Calculated properties

crystal; symmetry; method; result; measured
YAg2Zn5; Immm, no. 71; r2SCAN meta-GGA; "energy above hull 102 meV/atom; cohesive energy 2.31 eV/atom; states at Fermi level 0.36 per eV per atom; unenhanced Sommerfeld coefficient 6.88 mJ/(mol K²); density 7.44 g/cm³"; -
NiS2F2; P-1, no. 2; r2SCAN+rVV10; "energy above hull 193 meV/atom; cohesive energy 3.74 eV/atom; states at Fermi level 0.16 per eV per atom; unenhanced Sommerfeld coefficient 1.85 mJ/(mol K²); density 3.64 g/cm³"; -
CaLaSb; I4/mmm, no. 139; r2SCAN+rVV10; "energy above hull 0.0 meV/atom; cohesive energy 4.16 eV/atom; states at Fermi level 0.46 per eV per atom; unenhanced Sommerfeld coefficient 3.24 mJ/(mol K²); density 5.24 g/cm³; formation energy with spin-orbit coupling -1.074 eV/atom"; -
SrPt2Sn4; Pnma, no. 62; r2SCAN meta-GGA; "energy above hull 24 meV/atom; cohesive energy 4.37 eV/atom; states at Fermi level 0.46 per eV per atom; unenhanced Sommerfeld coefficient 7.49 mJ/(mol K²); density 9.86 g/cm³; formation energy with spin-orbit coupling -0.606 eV/atom"; -
Ca2MgPd3Sn4; P-4m2, no. 115; r2SCAN meta-GGA; "energy above hull 81 meV/atom; cohesive energy 3.74 eV/atom; states at Fermi level 0.45 per eV per atom; unenhanced Sommerfeld coefficient 10.7 mJ/(mol K²); density 6.51 g/cm³; formation energy with spin-orbit coupling -0.617 eV/atom"; -
Y6GeSe2S3; C2/m, no. 12; r2SCAN meta-GGA; "energy above hull 8 meV/atom; cohesive energy 5.58 eV/atom; states at Fermi level 0.36 per eV per atom; unenhanced Sommerfeld coefficient 10.1 mJ/(mol K²); density 5.22 g/cm³"; -
MgPt12B4; Im-3, no. 204; r2SCAN meta-GGA; "energy above hull 83 meV/atom; cohesive energy 5.86 eV/atom; states at Fermi level 0.42 per eV per atom; unenhanced Sommerfeld coefficient 17.0 mJ/(mol K²); density 16.71 g/cm³; formation energy with spin-orbit coupling -0.252 eV/atom"; -
V3Te; Pm-3n, no. 223; r2SCAN meta-GGA; "energy above hull 130 meV/atom; cohesive energy 4.26 eV/atom; states at Fermi level 0.61 per eV per atom; unenhanced Sommerfeld coefficient 5.80 mJ/(mol K²); density 8.00 g/cm³; formation energy with spin-orbit coupling -0.179 eV/atom"; -
SrAuAl2; Cmcm, no. 63; r2SCAN meta-GGA; "energy above hull 16 meV/atom; cohesive energy 3.68 eV/atom; states at Fermi level 0.36 per eV per atom; unenhanced Sommerfeld coefficient 3.36 mJ/(mol K²); density 6.11 g/cm³; formation energy with spin-orbit coupling -0.603 eV/atom"; -
Sr2Ag3In2; Cmcm, no. 63; r2SCAN meta-GGA; "energy above hull 39 meV/atom; cohesive energy 2.79 eV/atom; states at Fermi level 0.40 per eV per atom; unenhanced Sommerfeld coefficient 6.58 mJ/(mol K²); density 6.49 g/cm³"; -
Zr3Cu2Ga4; C2/m, no. 12; r2SCAN meta-GGA; "energy above hull 3 meV/atom; cohesive energy 4.59 eV/atom; states at Fermi level 0.38 per eV per atom; unenhanced Sommerfeld coefficient 8.01 mJ/(mol K²); density 7.46 g/cm³"; -
TaRu5; P-62m, no. 189; r2SCAN meta-GGA; "energy above hull 75 meV/atom; cohesive energy 6.68 eV/atom; states at Fermi level 1.07 per eV per atom; unenhanced Sommerfeld coefficient 15.12 mJ/(mol K²); density 13.38 g/cm³; formation energy with spin-orbit coupling -0.108 eV/atom"; -
Sc3Ag4Sn4; Immm, no. 71; r2SCAN meta-GGA; "energy above hull 76 meV/atom; cohesive energy 3.66 eV/atom; states at Fermi level 0.26 per eV per atom; unenhanced Sommerfeld coefficient 6.8 mJ/(mol K²); density 7.24 g/cm³; formation energy with spin-orbit coupling -0.333 eV/atom"; -
SrPtIn3; I4mm, no. 107; r2SCAN meta-GGA; "energy above hull 33 meV/atom; cohesive energy 3.59 eV/atom; states at Fermi level 0.42 per eV per atom; unenhanced Sommerfeld coefficient 4.95 mJ/(mol K²); density 8.10 g/cm³; formation energy with spin-orbit coupling -0.644 eV/atom"; -
ZnGaSn2; P4/mmm, no. 123; r2SCAN meta-GGA; "energy above hull 245 meV/atom; cohesive energy 2.46 eV/atom; states at Fermi level 0.43 per eV per atom; unenhanced Sommerfeld coefficient 4.04 mJ/(mol K²); density 7.02 g/cm³; formation energy with spin-orbit coupling 0.249 eV/atom"; -
LaNi; Cmcm, no. 63; r2SCAN meta-GGA; "energy above hull 0.0 meV/atom; cohesive energy 4.56 eV/atom; states at Fermi level 0.79 per eV per atom; unenhanced Sommerfeld coefficient 3.74 mJ/(mol K²); density 7.21 g/cm³"; Sommerfeld coefficient 5 mJ/(mol K²)